{"formula": "NaLiBe2Sb2", "sg": "C2/m", "xc": "PET-OMat-S (machine-learned potential)", "unit cell volume [Å³]": 240.5, "number of formula units Z": 2}
{"formula": "Sr2NiNbO6", "sg": "I4/mcm", "xc": "r²SCAN", "unit cell volume [Å³]": 480.4, "number of atoms in the cell": 40}
{"formula": "MgMn22B6", "sg": "Fm-3m", "xc": "r²SCAN", "unit cell volume [Å³]": 1291, "number of formula units Z": 4}
{"formula": "Ca6SeSTe4", "sg": "C2/m", "xc": "r²SCAN", "unit cell volume [Å³]": 712.5, "number of formula units Z": 2}